When fcc Rh (+1% uniaxial strain along [110]) is calculated with PBEsol+DMFT, the Sommerfeld coefficient γ is 3.738 mJ/(mol K²). In experiments on unstrained Rh (Fm-3m), the Sommerfeld coefficient is 4.9 mJ/(mol K²) (from 1.2 to 2.0 K data).

We ran PBEsol+DMFT on orthorhombic ordered Hf0.75Ti0.25C (Cmce) and found that its Sommerfeld coefficient γ is 1.160 mJ/(mol K²).

We ran r2SCAN on Be3Al2Si6O18 (P6/mcc) and found that its vibrational contribution to the entropy at 50 K is 9 J/(mol K), its vibrational contribution to the entropy at 100 K is 55 J/(mol K), its vibrational contribution to the entropy at 200 K is 194 J/(mol K), its vibrational contribution to the entropy at 298 K is 339 J/(mol K), its vibrational contribution to the entropy at 600 K is 708 J/(mol K) and its vibrational contribution to the entropy at 1000 K is 1038 J/(mol K). When it is measured, the standard entropy is 346.7 J/(mol K) (beryl, 298.15 K).

We ran r2SCAN+U, quasi-harmonic to first order, at constant pressure, with the electrons' part, if any on monoclinic VLi2O3 (C2/m) and found that its r2SCAN+U isobaric heat capacity at room temperature is 115.2 J/(mol K).

When a-Ge30Sb15Se37Te18 is calculated with r2SCAN+rVV10 (remark: a learned potential made the glass), the vibrational entropy (300 K) is 5.26 k_B per atom and the zero point energy E_ZP is 23.3 meV atom⁻¹.

When cubic RuSrRa2O6 (Fm-3m) is calculated with r2SCAN, the formation energy relative to the convex hull is 0.0 meV atom⁻¹, the E_coh is 5.11 eV atom⁻¹, the density of states at the Fermi level is 0.56 per eV per atom, the bare electronic specific heat coefficient γ is 13.2 mJ/(mol K²), the calculated density is 7.62 g/cc and the formation energy E_f calculated with spin–orbit coupling (SOC) is -2.302 eV atom⁻¹.

When rhombohedral Mg3TeO6 (R-3) is calculated with r2SCAN, the heat capacity at 50 K and constant volume is 12 J/(mol K), the heat capacity at 100 K and constant volume is 55 J/(mol K), the heat capacity at 200 K and constant volume is 136 J/(mol K), the heat capacity at 298 K and constant volume is 181 J/(mol K), the heat capacity at 600 K and constant volume is 228 J/(mol K) and the heat capacity at 1000 K and constant volume is 241 J/(mol K).

We ran r2SCAN on monoclinic ZnSc6P2S3 (C2/m) and found that its formation energy relative to the convex hull is 64 meV atom⁻¹, its E_coh is 5.11 eV atom⁻¹, its density of states at the Fermi level is 0.35 per eV per atom, its bare electronic specific heat coefficient γ is 9.8 mJ/(mol K²) and its calculated density is 3.69 g/cc.

When NpCuPO (P4/nmm) is calculated with r2SCAN, the formation energy relative to the convex hull is 0.0 meV atom⁻¹, the E_coh is 5.52 eV atom⁻¹, the density of states at the Fermi level is 0.07 per eV per atom, the bare electronic specific heat coefficient γ is 0.64 mJ/(mol K²), the calculated density is 9.73 g/cc and the formation energy E_f calculated with spin–orbit coupling (SOC) is -1.889 eV atom⁻¹.

We ran r2SCAN on tetragonal VNbTa2 (P4/mmm) and found that its formation energy relative to the convex hull is 63 meV atom⁻¹, its E_coh is 6.75 eV atom⁻¹, its density of states at the Fermi level is 1.23 per eV per atom, its bare electronic specific heat coefficient γ is 11.56 mJ/(mol K²), its calculated density is 12.27 g/cc and its formation energy E_f calculated with spin–orbit coupling (SOC) is 0.002 eV atom⁻¹.

We ran PET-OMAD-S (machine-learned potential) on W3Mo (P4/mmm) and found that its lowest optical phonon frequency at Γ (imaginary shown as negative) is 132.8 cm⁻¹, its mean coefficient of linear thermal expansion at room temperature is 5.260 ppm/K, its in-plane (⊥ c) coefficient of linear thermal expansion at room temperature is 5.159 ppm/K, its c-axis coefficient of thermal expansion (CTE) at room temperature is 5.463 ppm/K, its mode-averaged Grüneisen parameter at room temperature is 1.800 and its C_p at room temperature is 95.36 J/(mol K).

When orthorhombic YTeSe (Immm) is calculated with r2SCAN+rVV10, the formation energy relative to the convex hull is 28 meV atom⁻¹, the E_coh is 4.85 eV atom⁻¹, the density of states at the Fermi level is 0.17 per eV per atom, the bare electronic specific heat coefficient γ is 1.20 mJ/(mol K²), the calculated density is 5.93 g/cc and the formation energy E_f calculated with spin–orbit coupling (SOC) is -1.667 eV atom⁻¹.